According to r2SCAN+rVV10, Sn4SeS3 [P1] has a unit cell volume of 406.0 Å³ and a number of formula units Z of 2.